With HSE06, we obtain for the (100) surface of melilite-type Sr2CoGe2O7 (O termination above Sr, from the bulk band edges) a VBM depth below vacuum of 6.54 eV. With r2SCAN, we obtain for the (100) surface of Ba3SrTi4O12 in I4mm (a half layer of Ti4O8 termination above Ba3SrO4, from the bulk band edges) a VBM depth below vacuum of 5.87 eV. Calculations on the (0001) surface of RbTbS2 in R-3m (a half layer of Rb termination above S, from the bulk band edges) with HSE06 (remark: 4f levels left out) yield a VBM depth below vacuum of 2.22 eV. With r2SCAN+rVV10, we obtain for the (110) surface of ordered In0.5Al0.5Sb in I-42d (Sb termination above InAl, from the bulk band edges) a VBM depth below vacuum of 4.90 eV. Calculations on the (100) surface of BaMgSi in Pnma (Ba termination above Mg, from the bulk band edges) with r2SCAN (remark: The ionisation energy lies outside the usual range, so it may be wrong) yield a VBM depth below vacuum of 1.70 eV. With HSE06, we obtain for the (110) surface of CuFeSe2 in P-42m (ending in half a plane of FeSe over CuSe, from the bulk band edges) a VBM depth below vacuum of 5.96 eV. With PBEsol, we obtain for the (100) surface of BeTl2SiTe4 in I-42m (12.5 Å film) a VBM depth below vacuum of 5.28 eV. Calculations on the (10-10) surface of Sr3Mg2Cu2P4 in P-3m1 (a half layer of Sr termination above MgCuP2, from the bulk band edges) with HSE06 (remark: The ionisation energy lies outside the usual range, so it may be wrong) yield a VBM depth below vacuum of 1.98 eV. Calculations on the (100) surface of FrCdP in P4/nmm (20.2 Å film) with mBEEF yield a VBM depth below vacuum of 3.15 eV. Calculations on the (001) surface of SrZrO3 in C2/c (5.5 Å film) with HLE16 yield a VBM depth below vacuum of 7.24 eV. With HSE06, we obtain for the (10-10) surface of TlMnAs3S6 in P31c (a half layer of S termination above S, As, Tl, As, S, 2 S, As, S, 2 Mn, S, As, 2 S, S, As, Tl, As, S, 2 S and S, from the bulk band edges) a VBM depth below vacuum of 5.98 eV. Calculations on the (110) surface of BaGd2O4 in Fd-3m (a half layer of Gd termination above O, from the bulk band edges) with r2SCAN yield a VBM depth below vacuum of 3.31 eV. Calculations on the (110) surface of LiGe2N3 in Cmc21 with r2SCAN yield a VBM depth below vacuum of 5.88 eV. With HSE06, we obtain for the (310) surface of zinc carbodiimide (ZnCN2) in I-42d (Zn termination above N, from the bulk band edges) a VBM depth below vacuum of 6.85 eV. Calculations on the (100) surface of PrHo3S6 in P21/m (S termination above Ho, from the bulk band edges) with HSE06 (remark: 4f levels left out) yield a VBM depth below vacuum of 5.67 eV. Calculations on the (112) surface of AgIn3As2S2 in P-4m2 (S (out of AsS) termination above In, As (out of AsS) and AgIn, from the bulk band edges) with r2SCAN+rVV10 yield a VBM depth below vacuum of 5.70 eV. Calculations on the (001) surface of NaCr2Tc4O5F13 in C2 with r2SCAN+U yield a VBM depth below vacuum of 6.02 eV. Calculations on the (101) surface of Ag2GaBSe4 in I-4 (Ag termination above Se, from the bulk band edges) with HSE06 yield a VBM depth below vacuum of 5.70 eV. Calculations on the (010) surface of ordered Cd0.2Zn0.8O in Cmc21 with r2SCAN yield a VBM depth below vacuum of 5.79 eV. Calculations on the (110) surface of cubic boron monoarsenide in F-43m (BAs termination above BAs, from the bulk band edges) with r2SCAN yield a VBM depth below vacuum of 5.20 eV. Calculations on the (100) surface of K2NiZr2F12·6H2O in P21/c (F termination above H, from the bulk band edges) with r2SCAN+U yield a VBM depth below vacuum of 7.05 eV. Calculations on a 2D slab of Pt3TeSe5 with PBEsol (remark: doubtful) yield a VBM depth below vacuum of 5.68 eV. With HSE06, we obtain for the (110) surface of ordered Cd0.75Zn0.25S in P-43m (CdZnS2 termination above S, from the bulk band edges) a VBM depth below vacuum of 6.74 eV. With PBEsol, we obtain for the (010) surface of SrBiO2Br in P21/m (4.2 Å film) a VBM depth below vacuum of 5.92 eV. With HSE06, we obtain for the (111) surface of half-Heusler HfRhSb (Sb termination above Rh, from the bulk band edges) a VBM depth below vacuum of 4.91 eV. With r2SCAN, we obtain for the (100) surface of yttrium sesquisulfide (Y2S3) in Pnma (S termination above Y and S, from the bulk band edges) a VBM depth below vacuum of 5.73 eV. With PBEsol, we obtain for the (11-20) surface of Al2BP2As in P3m1 (3.7 Å film) a VBM depth below vacuum of 5.65 eV. Calculations on the (010) surface of NaHoGeO4 in Pnma with r2SCAN (remark: 4f levels left out) yield a VBM depth below vacuum of 5.97 eV. With r2SCAN+rVV10, we obtain for the (100) surface of actinium triiodide (AcI3) in P21/m a VBM depth below vacuum of 6.65 eV. Calculations on the (101) surface of BiAl2S4 in P4/nnc (a half layer of S termination above a half layer of Al, a half layer of S, S, Al, S and Bi, from the bulk band edges) with HSE06 yield a VBM depth below vacuum of 7.14 eV. Calculations on the (001) surface of lithium calcium orthosilicate (Li2CaSiO4) in I-42m with r2SCAN yield a VBM depth below vacuum of 5.09 eV. Calculations on the (010) surface of SrCuBiS3 in P21/m (7.9 Å film) with HLE16 yield a VBM depth below vacuum of 5.68 eV.